Calculated properties

GaAlCs2F8 (I4/mmm); r2SCAN; unit cell volume 373.6 Å³; number of formula units Z 2; volume per atom 15.57 Å³
NaInTe2O6 (Pbca); LAK; unit cell volume 1248 Å³; number of formula units Z 8